First-principles data

Cd2Nb2O7 (cadmium niobate) [Fd-3m] by r2SCAN => rigidity modulus 86.4 GPa, modulus of elasticity in tension 221 GPa, lateral contraction ratio ν 0.28, density ρ 6.19 g/cm^3, bulk modulus B 165 GPa, universal elastic anisotropy index 0.02; vs experimental value: density = 6.28 g/cm³ (cubic, 298 K)
ScTiP [P4/nmm] by r2SCAN+rVV10 => rigidity modulus 81 GPa, modulus of elasticity in tension 202 GPa
CsAgCO3 [Ibca] by r2SCAN => rigidity modulus 10 GPa, modulus of elasticity in tension 27 GPa
Ti2GaC (titanium gallium carbide) [R-3m] by PBEsol => rigidity modulus 104 GPa, modulus of elasticity in tension 252 GPa
NiMn2Se4 [C2/m] by r2SCAN => rigidity modulus 30.5 GPa, modulus of elasticity in tension 79.3 GPa, lateral contraction ratio ν 0.30, density ρ 6.04 g/cm^3, bulk modulus B 65.8 GPa, universal elastic anisotropy index 0.07
Ti3TaN4 (titanium tantalum nitride) [Pm-3m] by r2SCAN+rVV10 => rigidity modulus 199 GPa, modulus of elasticity in tension 493 GPa
Ca3YSb2 [Immm] by r2SCAN+rVV10 => rigidity modulus 30.4 GPa, modulus of elasticity in tension 74.0 GPa, lateral contraction ratio ν 0.22, density ρ 4.08 g/cm^3, bulk modulus B 42.6 GPa, universal elastic anisotropy index 0.21
Ca-Ag-Sn compound Ca2AgSn3 [Cm] by r2SCAN => rigidity modulus 14.0 GPa, modulus of elasticity in tension 38.3 GPa, lateral contraction ratio ν 0.37, density ρ 5.69 g/cm^3, bulk modulus B 47.4 GPa, universal elastic anisotropy index 3.0